[DFT-r2SCAN] LaAuN (P4/nmm): N(E_F) including spin-orbit coupling = 0.29 per eV per atom
[DFT-r2SCAN] Hf4RhPd3 (Pm): N(E_F) including spin-orbit coupling = 0.70 per eV per atom
[DFT-r2SCAN] PdAg5Au2 (Cm): N(E_F) including spin-orbit coupling = 0.25 per eV per atom
[DFT-r2SCAN] La2Ag3AuSn4 (P-4m2): N(E_F) including spin-orbit coupling = 0.42 per eV per atom